DFT results

Mg2ZnO3 (P-3m1, #164) (for T = 600 K) was studied in r2SCAN, where its median free path (heat carriers) equals 4.1 nm, its median speed (heat carriers) equals 4.1 km/s and its median lifetime (heat carriers) equals 1.0 ps. AgAlGeSe4 (I-4, #82) (for T = 300 K) was studied in r2SCAN+rVV10, where its median free path (heat carriers) equals 57 nm, its median speed (heat carriers) equals 1.8 km/s and its median lifetime (heat carriers) equals 29 ps.